{"compound": "CuCoP2O7", "space_group": "No. 1", "method": "r²SCAN+U", "mean local plus induced spin moment per Cu atom [μ_B]": 1, "mean local plus induced spin moment per Co atom [μ_B]": 3}